| Crystal | Space group | System | Theory | Remark | Result |
|---|---|---|---|---|---|
| monoclinic ZrO2 | P21/c | Si on Zr's site | HSE06 | some electrons of Si_Zr(-2) may be the host's own | (1-/2-) defect level above the top of the valence band 4.83 eV; (1-/2-) defect level below the bottom of the conduction band 0.38 eV |
| rhombohedral AlBiO₃ | - | V_O | r2SCAN with HSE06 band edges | - | (2+/0) defect level above the top of the valence band 2.98 eV; (2+/0) defect level below the bottom of the conduction band 1.16 eV; (0/2-) defect level above the top of the valence band 3.92 eV; (0/2-) defect level below the bottom of the conduction band 0.22 eV |
| SrNH | Pnma | Li on Sr's site | DD-RSH-CAM | - | (1+/1-) defect level above the top of the valence band 1.09 eV; (1+/1-) defect level below the bottom of the conduction band 3.02 eV |
| pentabismuth heptaoxide nitrate (Bi₅O₇(NO₃)) | P2₁/c | V_O, Wyckoff 4e, x = 0.48, y = 0.74, z = 0.72 | r2SCAN with HSE06 band edges | further charges may be stable | (2+/0) defect level above the top of the valence band 2.48 eV; (2+/0) defect level below the bottom of the conduction band 1.44 eV |
| beta-gallium(III) oxide | - | Ti_Ga–C_O complex | PBE0 | C_O–Ti_Ga(+6) has rearranged away from the named sites; C_O–Ti_Ga(+6) may not be converged; the host may rearrange around C_O–Ti_Ga(+5); C_O–Ti_Ga(+5) may not be converged; the host may rearrange around C_O–Ti_Ga(+6) | (6+/5+) defect level above the top of the valence band 1.25 eV |
| GaZnAgTe₃ | Cm | V_Te, Wyckoff site 2a, x = 0.5, y = 0, z = 0.73 | DD-RSH-CAM | - | (0/1-) defect level above the top of the valence band 1.00 eV; (0/1-) defect level below the bottom of the conduction band 0.25 eV; (1-/2-) defect level above the top of the valence band 1.02 eV; (1-/2-) defect level below the bottom of the conduction band 0.23 eV |
| rubidium hexachloroplatinate(IV) (Rb₂PtCl₆) | Fm-3m | S_Cl | HSE06 | - | (1+/0) defect level above the top of the valence band 0.88 eV; (1+/0) defect level below the bottom of the conduction band 2.28 eV; (0/1-) defect level above the top of the valence band 2.99 eV; (0/1-) defect level below the bottom of the conduction band 0.17 eV |
| SnBeP₂ | I-42d | V_Sn | HSE06 | further charges may be stable | (2+/1+) defect level above the top of the valence band 0.11 eV; (2+/1+) defect level below the bottom of the conduction band 1.53 eV; (1+/0) defect level above the top of the valence band 0.37 eV; (1+/0) defect level below the bottom of the conduction band 1.27 eV |